Calculated properties

1. Ir8 Ru1(301) slab [#139]: r²SCAN adsorption energy of H2O by r2SCAN -0.67 eV, adsorption energy of NH3 by r2SCAN -1.23 eV, adsorption energy of H2O less that of NH3 by r2SCAN 0.563 eV